1. monoclinic HfKCsSe3 [#15]: r²SCAN+rVV10 electron effective mass m_n* (density of states) 2.4 m_e, effective density of states in the conduction band at 300 K 9.5e+19 cm^-3, energy separation to the next conduction band 0.40 eV, effective mass of holes 1.2 m_e, valence band DOS mass 2.4 m_e, N_V (300 K) 9.1e+19 cm^-3